* MoDy2O5 [C2/m]: HSE (remark: 4f levels left out) calculated band gap 1.20 eV
* ordered Mg0.125Zn0.875O [P3m1], free holes: r2SCAN+SOC S (300 K, doping 1e+18 cm⁻³) 639 μV K⁻¹, S (300 K, doping 1e+19 cm⁻³) 442 μV K⁻¹, S (300 K, doping 1e+20 cm⁻³) 254 μV K⁻¹, S (300 K, doping 1e+21 cm⁻³) 104 μV K⁻¹
* Cd2Rb2Po2S [C2/m]: r2SCAN shifted to the HSE06 gap+SOC long-wavelength index of refraction 2.59, high-frequency dielectric constant 6.73, n at 589 nm 2.91, Δn(λ → ∞) 0.252, birefringence at a wavelength of 589 nm 0.416, direct absorption edge (α = 1 μm⁻¹) 1.29 eV
* Au7V [I4/mmm], at the lattice parameters of VPd7: WC electronic density of states near the Fermi level (within about 0.2 eV) 0.541 states/eV per atom, spin polarization near the Fermi level 48.75 %, largest local magnetic moment (spin contribution) 2.086 Bohr magnetons
* Ag3GeS4 [Pmn21], +1% uniaxial strain along [001]: GGA-PBEsol cell volume per atom 21.5 Å3/atom
* Mg2Rh [I4/mmm]: r²SCAN optical absorption per unit volume of a small spherical particle in water between 400 and 700 nm 25 μm²/μm³, optical absorption per unit volume of a small spherical particle in water between 700 and 1350 nm 6.1 μm²/μm³
* Fm-3m Yb(100) on I-4 Ti3Ge(100): r2SCAN+rVV10 work of separation 2.39 J/m^2, shortest interatomic distance across the interface 2.97 Å, Φ(Yb) − Φ(Ti3Ge) -0.792 eV
* zinc-blende indium monoarsenide: B3LYP second-order elastic constant C33 74.9 GPa, second-order elastic constant C44 37.4 GPa, second-order elastic constant C66 37.4 GPa; vs expt.: C44 = 39.6 GPa (single crystal, 300 K)
* Fm-3m TiN(100) on Pnnm RuAs2(101): r2SCAN+rVV10 (remark: this method failed a lab check: work of separation) work of separation 1.63 J/m^2
* RaAlSi5O2N7 [P1]: r²SCAN energy above the convex hull 0.0 meV/atom, crystal binding energy relative to isolated atoms 6.00 eV atom⁻¹, density 4.42 g/cc, ΔH_f (incl. SOC) -1.772 eV atom⁻¹
* MnZnMgO4 [Imma]: r2SCAN+U shifted to the HSE06 gap n_a(589 nm) 2.26, refractive index at 589 nm for light polarized along b 2.15, refractive index at 589 nm for light polarized along c 2.28
* diiridium trisulfide [R-3c]: r²SCAN per-axis rms displacement of Ir atoms from equilibrium at 298 K 0.052 Å, per-axis rms displacement of S atoms from equilibrium at 298 K 0.059 Å
* Ga2PtRhTi2 [P-6m2]: r²SCAN size of the spin moment per titanium atom with spin-orbit interaction included 0.40 Bohr magnetons
* CrAu3 [Pm-3m]: r²SCAN D(E_F) with spin-orbit interaction 0.35 per eV per atom
* Co3ZrGe3 [I4/mmm]: r²SCAN cell volume per atom 13.9 Å3/atom
* Lu3Ge4 [Cmcm]: r²SCAN shear modulus μ 57.6 GPa, Young's modulus 141 GPa, Poisson ratio 0.23, density 9.37 g/cc, bulk modulus B 85.8 GPa, A^U 0.14